Calculated properties

r²SCAN run on Rb3MoO3F3 [R3] finished: volume of the unit cell (hexagonal axes) = 569.4 Å³, number of atoms in the cell = 30, volume per atom = 18.98 Å³
GGA-PBE run on Ba2CdB6O12 [R-3] finished: volume of the unit cell (hexagonal axes) = 808.6 Å³, number of atoms in the cell = 63, volume per atom = 12.84 Å³
r2SCAN+rVV10 run on Cu(C10H10N4)(NO3)2 [#2] finished: volume of the unit cell = 345.5 Å³, number of atoms in the cell = 33
PET-OMAD-S (machine-learned potential) run on delafossite RhCuO2 [#166] finished: volume of the unit cell (hexagonal axes, Z = 3) = 138.1 Å³
r2SCAN+rVV10 run on germanium(IV) selenide [#186] finished: volume of the unit cell (6 atoms) = 137.3 Å³
SG4 run on Ni3Ga [I4/mmm] finished: volume of the unit cell (8 atoms) = 88.25 Å³
r²SCAN run on HfRbBr3 [#194] finished: volume of the unit cell (10 atoms) = 313.8 Å³, volume per atom = 31.38 Å³
r2SCAN+rVV10 run on GaP3N6 [#14] finished: volume of the unit cell = 456.0 Å³, number of atoms in the cell = 40
r²SCAN run on Sn4TiHf7 [#12] finished: volume of the unit cell (24 atoms) = 502.5 Å³, volume per atom = 20.94 Å³
LDA run on Ta3Al3N8 [#174] finished: volume of the unit cell = 189.6 Å³, number of atoms in the cell = 14, volume per atom = 13.54 Å³
Stillinger-Weber (force field) run on Zn3Hg2SSe4 [#160] finished: volume of the unit cell (hexagonal axes) = 728.0 Å³, number of formula units Z = 3
GGA-PBEsol run on Al3Pd4 [#71] finished: volume of the unit cell = 202.1 Å³, number of atoms in the cell = 14, volume per atom = 14.44 Å³
rev-vdW-DF2 run on SnW3Se6Te2 [#187] finished: volume of the unit cell = 275.7 Å³, number of formula units Z = 1, volume per atom = 22.97 Å³
r2SCAN+rVV10 run on NaCl-type cerium monoantimonide finished: volume of the unit cell = 268.5 Å³, number of formula units Z = 4, volume per atom = 33.56 Å³
r²SCAN run on Ag15Sr2Na2 [#166] finished: volume of the unit cell (hexagonal axes, Z = 3) = 1170 Å³
EAM (force field) run on CuZr [#129] finished: volume of the unit cell (Z = 2) = 66.01 Å³